DFT results

- 312 MAX phase Ti$_3$SnC$_2$: PBEsol with spin–orbit coupling highest phonon energy 83 meV
- Hf4AlAs (I422): PBEsol with spin–orbit coupling highest phonon energy 44 meV